Simulation summary

Task: estimate the r²SCAN+rVV10 result for Mg₃ZnTe₄ (space group P4̄3m).
Answer: cell volume V 256.5 Å³ and number of atoms in the cell 8

Task: estimate the r2SCAN meta-GGA result for KCr₅Se₈ (space group C2/m).
Answer: unit cell volume 611.5 Å³, number of formula units Z 2 and volume per atom 21.84 Å³

Task: estimate the PET-OMat-S (machine-learned potential) result for PbHgSSe (space group P3m1).
Answer: volume of the unit cell (4 atoms) 118.1 Å³ and volume per atom 29.53 Å³

Q: What does rev-vdW-DF2 give for silver tellurite (space group Pma2)?
A: The unit-cell volume is 179.0 Å³ and the number of formula units Z is 2.

Task: estimate the EAM (force field) result for Ti₃Co₂Cu (space group P3̄m1).
Answer: unit cell volume (6 atoms) 86.07 Å³

Q: What does r2SCAN meta-GGA give for Sc6AsS3 (space group P21/m)?
A: The volume of the conventional unit cell is 393.4 Å³ and the number of formula units Z is 2.

Q: What does r2SCAN meta-GGA give for SrGaO (space group C2/m)?
A: The unit cell volume (Z = 36) is 2039 Å³.

Q: What does r²SCAN-L give for Hf2AlN MAX phase (space group P63/mmc)?
A: The volume of the conventional unit cell is 124.5 Å³ and the number of atoms in the cell is 8.

Task: estimate the r²SCAN+SOC result for Ta₅W (space group Cmmm).
Answer: volume of the conventional unit cell (12 atoms) 211.7 Å³

Task: estimate the GGA-PBE result for Sb₃Te₄ (space group P6₃/m).
Answer: unit-cell volume 481.3 Å³, number of formula units Z 2 and volume per atom 34.38 Å³

Task: estimate the r2SCAN meta-GGA result for Ca₂Cu₃Zn (space group P6₃/mmc).
Answer: volume of the unit cell (Z = 2) 212.0 Å³

Task: estimate the r2SCAN meta-GGA result for Ca₄RuN₄ (space group P1̄).
Answer: unit cell volume (Z = 2) 273.2 Å³ and volume per atom 15.18 Å³

Q: What does r²SCAN+rVV10 give for Li₃Sr₂AgTe₄ (space group P3̄m1)?
A: The unit cell volume is 570.6 Å³ and the number of atoms in the cell is 20.

Q: What does r2SCAN meta-GGA give for Zr₂Zn₂Sn (space group Cmmm)?
A: The volume of the unit cell (10 atoms) is 188.4 Å³ and the volume per atom is 18.84 Å³.

Q: What does DFT-LDA give for MgCuSbBr (space group P4/mmm)?
A: The cell volume V (Z = 1) is 86.24 Å³.

Q: What does rev-vdW-DF2 give for Ta2Te (space group P4/nmm)?
A: The volume of the conventional unit cell is 129.6 Å³, the number of formula units Z is 2 and the volume per atom is 21.60 Å³.

Q: What does BEEF-vdW give for Hf4Ni7PdSn4 (space group P-43m)?
A: The unit cell volume (16 atoms) is 255.6 Å³.

Task: estimate the PET-OMat-S (machine-learned potential) result for LaCo₂SiAs (space group I4mm).
Answer: volume of the unit cell (10 atoms) 166.6 Å³

Q: What does GGA-PBEsol give for BaPbZr₂O₆ (space group Amm2)?
A: The volume of the unit cell (Z = 2) is 290.9 Å³.

Q: What does rVV10 give for GeSb₂S₂Te₂ (space group R3m)?
A: The cell volume (hexagonal axes, 21 atoms) is 595.4 Å³ and the volume per atom is 28.35 Å³.

Q: What does HSE06+D3 give for Cd₂SeBr₂ (space group P3̄m1)?
A: The cell volume is 255.8 Å³ and the number of formula units Z is 2.

Task: estimate the GGA-PBEsol result for AlGa₃O₆ (space group Cm).
Answer: unit-cell volume 204.5 Å³, number of atoms in the cell 20 and volume per atom 10.22 Å³

Q: What does PET-OMAD-S (machine-learned potential) give for Ga₂PAs (space group P3m1)?
A: The cell volume (4 atoms) is 85.44 Å³.

Q: What does rev-vdW-DF2 give for WTiS₂Se₂ (space group P3m1)?
A: The unit cell volume is 117.7 Å³ and the number of formula units Z is 1.